1. RbAuTe2 (P4/mbm): r2SCAN+rVV10 V/N 35.0 Å³/atom